Computed values

Within r2SCAN + SOC, Ag2InGaSe4 (#82) (remark: The undoped crystal's own electrons and holes change the coefficient by 10 μV/K or more up to 10¹⁸ per cm³ at 600 K and up to 10¹⁹ at 900 K, and the second set's often at heavier doping and lower temperature too. Those values, of which some even have their sign reversed, hang on the gap, and on giving electrons and holes the same relaxation time. r2SCAN usually makes a gap too narrow. HSE06 gives these bands a gap of 1.15 eV) is found to have a undoped conductivity over relaxation time (a, 600 K) of 0.010 ×10¹⁸ per Ω m s, a undoped conductivity over relaxation time (a, 900 K) of 0.14 ×10¹⁸ per Ω m s, a undoped conductivity over relaxation time (c, 600 K) of 0.011 ×10¹⁸ per Ω m s and a undoped conductivity over relaxation time (c, 900 K) of 0.16 ×10¹⁸ per Ω m s.
Within HSE06 + SOC, Sr3Ga2P4 (#15) is found to have a undoped conductivity over relaxation time (best conducting, 900 K) of 0.00015 ×10¹⁸ per Ω m s, a undoped conductivity over relaxation time (second, 900 K) of 8.3e-05 ×10¹⁸ per Ω m s and a undoped conductivity over relaxation time (third, 900 K) of 6.3e-05 ×10¹⁸ per Ω m s.
alpha-As2Te3 (C2/m) was studied in HSE06 + SOC, where its undoped conductivity over relaxation time (third, 300 K) equals 3.4e-06 ×10¹⁸ per Ω m s, its undoped conductivity over relaxation time (third, 600 K) equals 0.0083 ×10¹⁸ per Ω m s and its undoped conductivity over relaxation time (third, 900 K) equals 0.15 ×10¹⁸ per Ω m s.
Within r2SCAN + SOC, Si2Te3S (#8) (remark: The undoped crystal's own electrons and holes change the coefficient by 10 μV/K or more up to 10¹⁹ per cm³ at 900 K, and the second set's often at heavier doping and lower temperature too. Those values hang on the gap, and on giving electrons and holes the same relaxation time. r2SCAN usually makes a gap too narrow. HSE06 gives these bands a gap of 1.38 eV) is found to have a undoped conductivity over relaxation time (best conducting, 600 K) of 0.0013 ×10¹⁸ per Ω m s, a undoped conductivity over relaxation time (best conducting, 900 K) of 0.044 ×10¹⁸ per Ω m s, a undoped conductivity over relaxation time (second, 600 K) of 0.00077 ×10¹⁸ per Ω m s, a undoped conductivity over relaxation time (second, 900 K) of 0.026 ×10¹⁸ per Ω m s, a undoped conductivity over relaxation time (third, 600 K) of 0.00074 ×10¹⁸ per Ω m s and a undoped conductivity over relaxation time (third, 900 K) of 0.026 ×10¹⁸ per Ω m s.